r2SCAN gives AgF6Sr (space group P-1, No. 2) a C24 of 9.0 GPa, a C25 of -0.9 GPa, a C26 of -9.1 GPa, a C34 of 13.1 GPa, a C35 of -4.8 GPa and a C36 of -6.1 GPa.